DFT results

crystal, space group, method, calculated band gap [eV]
FePO4, Cmcm, HSE06, 3.39